[HISS] VRu2Ga (space group Fm-3m) (remark: without LO-TO splitting): highest optical phonon frequency at Γ = 276 cm^-1
[a dielectric-dependent hybrid with spin–orbit coupling] junction between CaZrO3 and SrHfO3, coherently strained to (001)-oriented Sr0.5Ca0.5Zr0.75Sn0.25O3: band offset VBM(first layer) − VBM(second layer) = 0.022 eV, calculated energy gap of the first layer = 6.104 eV, calculated energy gap of the second layer = 6.389 eV
[r2SCAN+rVV10] Ba2OSe (space group Pmn21): electric field gradient Vzz at O = -0.24 ×10²¹ V/m², ηQ(O) = 0.76, magnitude of the O quadrupole coupling constant = 0.147 MHz, frequency of the uppermost O NQR line = 0.041 MHz, electric field gradient Vzz at Se = -3.89 ×10²¹ V/m², ηQ(Se) = 0.76
[DFT (r2SCAN)] InGa3N3As (space group P3m1), same cell size and shape as InAl3N3As: density of states within about 0.2 eV of the Fermi energy = 0.098 states/eV per atom
[DFT (r2SCAN)] NbFeIrGa (space group F-43m): plasma frequency = 2.80 eV, rms electron group velocity at EF = 3.68 ×10⁵ m/s, product of electrical resistivity ρ and carrier mean free path λ = 24.3 ×10⁻¹⁶ Ω m²
[r2SCAN+rVV10] CsKTl2Br4 (space group P2/m): ΔE(VB1–VB2) = 0.52 eV
[DFT (r2SCAN)] La3Y3MgIn2Al3 (space group Imm2): ΔEf = -0.45 eV atom⁻¹
[r2SCAN+rVV10] NaSc2ZrO2N2 (space group R-3m): ΔEf = -2.65 eV atom⁻¹
[DFT (r2SCAN)] ZrZn (space group Pm-3m): median phonon energy weighted by contribution to the resistivity at 77 K = 12 meV
[hybrid DFT (HSE06)] Ca2SnO4 (space group Cmce): calculated bandgap energy = 4.77 eV; vs measured: Ca2SnO4 (Pbam): band gap = 5.05 eV
[DFT (r2SCAN)] Cd(BH4)2 (space group P42nm): rate of change of the band gap with pressure = 122 meV/GPa, calculated dE_g/d ln V = -3.17 eV, calculated hydrostatic deformation potential of the lowest direct gap (dE/d ln V) = -3.17 eV, inverse volume compressibility = 25.9 GPa
[DFT (r2SCAN)] MgZrRh2 (space group Fm-3m): bulk elastic modulus = 163 GPa
[DFT (r2SCAN)] Ca3P14 (space group P21/c): b-axis hole mass mh,b = 0.79 m₀, effective hole mass along a direction 16° from the a axis = 1.4 m₀, effective hole mass along a direction tilted 16° from the normal to the a–b plane = 2.1 m₀
[DD-r2SCANH] B3ON2F (space group Pnma): calculated bandgap energy = 8.32 eV
[r2SCAN+rVV10] SmYO2Br2 (space group P4mm): density of states effective mass for electrons = 0.69 m₀, effective density of states in the conduction band at 300 K = 1.4e+19 cm^-3, energy of the next conduction band above the lowest one = 0.44 eV, hole mass = 1.8 m₀, hole DOS effective mass = 2.0 m₀, valence band effective density of states Nv at 300 K = 7.3e+19 cm^-3
[r2SCAN+rVV10] CsTiAt3 (space group P63/mmc): energy offset ΔE to the next same-spin valence band = 0.00 eV
[hybrid DFT (HSE06)] Ag8Cu (space group P-3m1), neutral V_Cu defect, 36-atom host supercell, Ag-rich regime (remark: doubtful: it includes the strain energy of another functional's geometry): defect formation energy = 0.96 eV
[Boltzmann equation in r2SCAN+U] Ni2PtO4 (space group Cmmm), temperature: 300: mean relative phonon linewidth at 300 K (BTE, r2SCAN+U) = 2.31 %, κC/(κP + κC) at T = 300 K (r2SCAN+U phonon BTE) = 1.12 %
[DFT (r2SCAN)] Sc5Mg2Ni2Pd (space group P4/mbm): plasma frequency = 2.69 eV, rms electron group velocity at EF = 2.84 ×10⁵ m/s, product of electrical resistivity ρ and carrier mean free path λ = 22.2 ×10⁻¹⁶ Ω m², min. plasma freq. = 2.12 eV, largest principal plasma frequency = 3.55 eV, resistivity × MFP along the best axis = 15.8 ×10⁻¹⁶ Ω m²
[rev-vdW-DF2] LiSnBr3 (space group R3c), (11-20) surface, 3.6 Å film: E_vac − E_VBM = 6.67 eV
[DFT (r2SCAN)] ZnAl2Se4 (space group P-42m): Zn 3d electron count per atom (filled states) = 10, mean energy of the filled zinc 3d states measured from the valence band edge = -6.25 eV, Al 3p electron count per atom (filled states) = 1.6, Se 4p electron count per atom (filled states) = 4.7, mean energy of the filled selenium 4p states measured from the valence band edge = -2.25 eV
[r2SCAN+rVV10] Ba2Ag3InSb4 (space group P-4m2): density of electronic states at εF = 0.22 per eV per atom
[r2SCAN+rVV10] LaAgP2Se6 (space group P-31c): average partial charge on silver by Bader partitioning = 0.34 e, average partial charge on lanthanum by Bader partitioning = 1.87 e, average partial charge on phosphorus by Bader partitioning = 0.44 e, average partial charge on selenium by Bader partitioning = -0.51 e
[r2SCAN with HSE06 band edges] Ca2TiSnSi2O10 (space group P-1), H_i defect, at the chemical potential limit most favorable to the defect (remark: further charges may be stable): energy of defect formation with the Fermi level at the gap centre = 0.08 eV